DFT results

formula & symmetry & case & method & result \\
\hline
C$_2$H$_3$Cl$_3$GaN & Pnma & - & r2SCAN+rVV10 & energy above the hull (EAH) 200 meV atom⁻¹; cohesive energy per atom 4.03 eV atom⁻¹; density 2.01 g/cm^3 \\
BeCsLaSe$_3$ & Cmcm & - & r2SCAN+rVV10 & atomic volume 31 Å^3/atom \\
Ga$_3$HfIr$_2$Os$_2$ & R3m & - & DFT (PBEsol) & bulk modulus B 249 GPa \\
CFN & I4mm & - & r2SCAN+D4 & calculated VBM–CBM gap 6.4 eV \\
S$_8$V$_9$ & P1 & (001) slab, terminated by V$_2$S$_2$ over 2 S, from the bulk band edges & DFT (r2SCAN) & E$_{vac}$ − E$_{VBM}$ 4.3 eV \\
CaO$_3$V & C2/c & - & r2SCAN+U & ⟨V$_{Bader}$⟩(Ca) 11.3 Å^3; ⟨V$_{Bader}$⟩(V) 6.6 Å^3; ⟨V$_{Bader}$⟩(O) 12.0 Å^3 \\
AsHgS$_3$Tl & Cmce & at 300 K & r2SCAN+rVV10 & wavenumber below which vibrational modes carry 50% of the heat current 22 cm-1; wavenumber below which vibrational modes carry 90% of the heat current 108 cm-1 \\
BiPd$_2$Sc$_5$ & I4/mcm & - & DFT (r2SCAN) & real permittivity ε′ at 633 nm -1.7; optical dielectric constant (imaginary part, 633 nm) 11 \\